r2SCAN with HSE06's shift gives Al0.77Hf0.23O1.497N0.079 glass (remark: a learned potential made the glass) a calculated Tauc gap of 5.39 eV and a refractive index at 633 nm of 1.836.
r2SCAN+rVV10 gives C11H17NO3 [P1] an elastic constant (C11) of 21.9 GPa, an elastic constant (C12) of 3.8 GPa, an elastic constant (C13) of 8.5 GPa, an elastic constant (C22) of 18.5 GPa, an elastic constant (C23) of 7.2 GPa and an elastic constant (C33) of 28.4 GPa.
HSE06+SOC gives valence-band holes in MoLi4O5 [P-1] a Seebeck coefficient at 300 K (doping 1e+18 per cm³) of 750 μV/K, a Seebeck coefficient at 300 K (doping 1e+19 per cm³) of 552 μV/K, a Seebeck coefficient at 300 K (doping 1e+20 per cm³) of 355 μV/K and a Seebeck coefficient at 300 K (doping 1e+21 per cm³) of 163 μV/K.
DFT-r2SCAN gives PaNiTlS3 [Cmcm] an electrons per atom (filled shells, Pa 5f) of 1.7, a band centre from the valence band top (filled shells, Pa 5f) of -1.84 eV, an electrons per atom (filled shells, S 3p) of 4.4 and a band centre from the valence band top (filled shells, S 3p) of -3.85 eV.